Simulation summary

Compound; Symmetry; Theory; E_ZPE (r2SCAN) [meV/atom]; Vibrational contribution to the entropy at 298 K using the r²SCAN functional [J/(mol K)]
ThRhGe; I4_1md; r²SCAN, harmonic; 21.9; 131.1